Calculated properties

yttrium telluride (Y2Te3) (space group Fddd); r²SCAN; formation energy from the elements: -1.70 eV per atom